[r2SCAN with spin–orbit coupling] Cd2Zn2Te3Se (space group C2): undoped electrical conductivity over relaxation time at 600 K = 4.5e-05 ×10¹⁸ per Ω m s, undoped electrical conductivity over relaxation time at 900 K = 0.0035 ×10¹⁸ per Ω m s
[r²SCAN] Y6ZnS5 (space group C2/m) (remark: metallic, and in good metals electrons carry most of the heat): Pugh ratio (K/G) = 1.59, P-wave velocity VP = 5.72 km/s, shear-wave speed cs = 3.34 km/s, vm = 3.71 km/s, Debye temperature TD = 395 K, amorphous limit of the lattice thermal conductivity = 0.88 W/mK
[r2SCAN+rVV10] CsRbGeOSe2 (space group P-1): electron effective mass at 21° from [01−1] = 0.25 m_0, electron effective mass at 15° from [10−1] = 0.53 m_0, electron effective mass at 6° from [111] = 0.68 m_0
[r2SCAN+rVV10] C12H12Eu2O16 (space group P-1): n-type DOS effective mass = 14 m_0, Nc at 300 K = 1.4e+21 cm⁻³, E(next same-spin CB) − E(lowest CB) = 0.00 eV, energy offset to the CBM of the other spin channel = 2.96 eV, effective mass of holes = 17 m_0, in-plane mh* = 13 m_0